Simulation summary

When Li₂EuGeO₂S₂ (space group No. 5) is calculated with r2SCAN meta-GGA, the principal component of the electric field gradient at the lithium site is -0.24 ×10²¹ V/m², the lithium electric field gradient (EFG) asymmetry parameter is 0.87, the magnitude of CQ(Li) is 0.228 MHz, the highest-frequency Li NQR line is 0.128 MHz, the principal component of the electric field gradient at the europium site is -11.8 ×10²¹ V/m² and the europium electric field gradient (EFG) asymmetry parameter is 0.12.